At the r2SCAN level, Ru$_{3}$Sr$_{5}$ (Pmmm, no. 47) shows a volume of 34.4 Å3/atom.
At the SOGGA level, the (110) surface of BaCa2Sn (Cmcm) (9.5 Å film) shows a density of states N(E) averaged over approximately E$_{F}$ ± 0.2 eV of 1.021 states/eV per atom.
At the r2SCAN level, AlNb$_{3}$C$_{2}$ (P6$_{3}$/mmc, no. 194) shows a phonon energy at which the cumulative resistivity at 77 K reaches 50% of its total of 20 meV.
According to PBEsol, Ag2SnGeAs2 (P1) has a density of states N(E) averaged over approximately E$_{F}$ ± 0.2 eV of 0.237 states/eV per atom.